At the r2SCAN+rVV10 level, PaBaBr6 in C2/m shows an other spins edge below the valence band top of 2.15 eV and an other spins edge above the conduction band bottom of 0.46 eV.
According to r2SCAN+rVV10, PaHg2Tl3Se6 in C2/m has an energy above hull of 2 meV/atom, a cohesive energy of 3.34 eV/atom, a density of 8.23 g/cm³ and a formation energy with spin-orbit coupling of -0.681 eV/atom.
According to r²SCAN, Th6C3N2H in C2/m has a permittivity at 633 nm (ε1) of 1.7 and a permittivity at 633 nm (ε2) of 7.3.
At the r²SCAN level, Au10ZnIn6 in C2/m shows a mean Bader charge (Au) of -0.54 e, a mean Bader charge (Zn) of 0.51 e and a mean Bader charge (In) of 0.81 e.
According to r²SCAN, Na2TlBO3 in Pmmn has a volume of 13.5 Å³/atom.
According to EAM (force field), Al2Pt3Cu2 in R3m (remark: doubtful: it relaxed to a cell whose proportions differ from the given one's by over 8%; without LO-TO splitting) has a top optical phonon of 282 cm-1.
According to r²SCAN, orthorhombic ZrCaO3 in Pnma has a density of 4.62 g/cm³, an energy above competing phases of -20 meV/atom and a cohesive energy of 6.85 eV/atom. As measured, it has a density of 4.621 g/cm³ (perovskite type, X-ray cell volume).
At the r²SCAN level, NpMnTlS4 in P21/m shows a field gradient Vzz (Tl) of 6.49 ×10²¹ V/m², a field gradient's asymmetry (Tl) of 0.20, a field gradient Vzz (Mn) of 4.82 ×10²¹ V/m², a field gradient's asymmetry (Mn) of 0.64, a quadrupole coupling size (Mn) of 38.5 MHz and a highest NQR line (Mn) of 10.8 MHz.
According to r2SCAN+rVV10, SrCsP in P4/nmm has a hole mass (in the ab plane) of 2.1 m_e and a hole mass (along c) of 0.60 m_e.
At the r2SCAN+rVV10 level, InSn2Sb3 in I4/mmm shows a shear modulus of 28.5 GPa, a Young's modulus of 74.0 GPa, a Poisson ratio of 0.30, a density of 7.04 g/cm³, a hydrostatic bulk modulus of 60.3 GPa and a universal anisotropy index of 1.9.
At the PET-OMAD-S (machine-learned potential) level, AuPd in R-3m ((11-20) plane strained biaxially by -1.5%) shows a volume of 15.5 Å³/atom.
At the DFT-LDA level, Hg3MgS4 in P-43m shows a lowest optical phonon at the zone centre (negative if imaginary) of 21.41 cm⁻¹.
According to r2SCAN+rVV10, SmKS2 in R-3m has a rms displacement along one axis at 298 K (K) of 0.120 Å, a rms displacement along one axis at 298 K (Sm) of 0.087 Å and a rms displacement along one axis at 298 K (S) of 0.092 Å.
According to r2SCAN with HSE06 band edges, a substitutional Cr impurity at the Sc site in InSc3S6 in R3 (at (0, 0, 0.2), Wyckoff 3a) has a unpaired electrons (charge +2) of 1, a unpaired electrons (charge +1) of 2, a unpaired electrons (charge 0) of 3 and a unpaired electrons (charge -1) of 4.
At the GGA-PBEsol level, 10H-ZnS in P63mc shows a hole mass (harmonic mean over directions) of 0.388 m_e. When ZnS (phase not stated) is measured, the hole mass is 0.58 m_e (300 K, zincblende and wurtzite not distinguished).
At the GFN1-xTB (tight binding) level, Ti4ZrN4 in I4/m (-3% biaxial strain in the (001) plane) shows a volume of 10.1 Å³/atom.
According to PET-MAD-S 1.6+D3(BJ) (machine-learned potential), AlHg2LiSe4 in I-4 ((110) plane strained biaxially by +3%) has a volume of 26.6 Å³/atom.
At the r²SCAN level, TiTaNb in Fmm2 shows a net moment of 0.00 μB/atom.
At the r2SCAN+U level, GaFeLa2O6 in P21/c (temperature: 600 K) shows a cubic forces at classical thermal displacements percent of harmonic of 20, a four phonon percent of heat carrying phonons scattering of 11 and a tunnelling percent of conductivity of 29.
At the r2SCAN+rVV10 level, Ba3P in R-3m shows a mean Bader charge (Ba) of 0.63 e and a mean Bader charge (P) of -1.89 e.
At the r²SCAN level, TaV2Mn3 in P4/mmm shows a mean Bader basin volume (Ta) of 17.2 Å³, a mean Bader basin volume (V) of 11.5 Å³ and a mean Bader basin volume (Mn) of 14.5 Å³.
At the r²SCAN level, LaPt2CuGa2 in Cmmm shows a unscreened plasma energy of free electrons of 5.20 eV, a least unscreened plasma energy over polarisations of 3.84 eV, a lowest plasmon of 13.92 eV, a plasmonic quality −ε1/ε2 at 633 nm of 0.39, a sunlight absorbed by an opaque piece of 38 % and a daylight through a 10 nm film of 38 %.
According to r²SCAN, the Mn2K3O8(0001) surface in R-3m (outermost layer K, subsurface 3 O) has an outer atoms move out from slab middle (K) of -0.13 Å.
At the HSE level, a Sb antisite on the Al site in AlGa4Sb5 in R3m (remark: further charges may be stable) shows a transition level above valence band (+2/+1) of 0.35 eV, a transition level below conduction band (+2/+1) of 0.62 eV, a transition level above valence band (+1/0) of 0.90 eV and a transition level below conduction band (+1/0) of 0.06 eV.
At the r2SCAN+rVV10 shifted to the HSE06 gap level, TiP2O6F2 in P-3m1 shows an onset of direct absorption at 1 per μm of 4.51 eV, a calculated onset above band gap of 0.43 eV, an onset of direct absorption at 10 per μm of 4.86 eV, a direct absorption at 589 nm of 0.00 per μm and an efficiency of an ideal solar cell 0.5 μm thick by direct absorption of 0.0 %.
At the r2SCAN+rVV10 level, ZnTi2CsSb5 in Cmmm shows a volume of 28.5 Å³/atom.
At the r2SCAN+rVV10 level, Im-3m W(110) on F-43m ZnS(110) (remark: this method failed a lab check: work of separation) shows a work of separation of 2.10 J/m².
According to r²SCAN, Cu3Te2 in P-421m has an absorption of a small sphere in water (400 to 700 nm) of 8.6 μm²/μm³ and an absorption of a small sphere in water (700 to 1350 nm) of 12 μm²/μm³.
At the r²SCAN level, Ga2PdMgLa in Imm2 shows an absorption of a small sphere in water (400 to 700 nm) of 17 μm²/μm³ and an absorption of a small sphere in water (700 to 1350 nm) of 5.8 μm²/μm³.
At the r²SCAN level, GaPbTeO6 in P-31c shows a states at the Fermi level of 0.24 per eV per atom.
According to r²SCAN, Li2Sc2IrPdSn2 in P-4m2 has an energy of formation of -0.81 eV/atom.
According to r²SCAN, In4GeSb2Te in I-42m has a shear modulus (Hill average) of 21.50 GPa, a Young's modulus (Hill average) of 55.32 GPa, an elastic constant C11 of 62.06 GPa, an elastic constant C12 of 34.12 GPa, an elastic constant C13 of 33.33 GPa and an elastic constant C33 of 62.86 GPa.